Simulation summary

We ran r2SCAN on K2MgBr2Cl2 [I4/mmm, no. 139] and found that its hole mass (harmonic mean over directions) is 1.820 m_e.
We ran GLLB-SC on ordered CdSi0.5Ge0.5P0.5Sb0.5As [P1, no. 1] and found that its hole mass (harmonic mean over directions) is 0.104 m_e.
When Ag3CuCl4 [I-42m, no. 121] is calculated with GFN1-xTB (tight binding) (remark: doubtful), the hole mass (harmonic mean over directions) is 4.954 m_e.
When ordered Ga0.6Al0.4P0.8Sb0.2 [R3m, no. 160] is calculated with r2SCAN, the hole mass (harmonic mean over directions) is 0.222 m_e.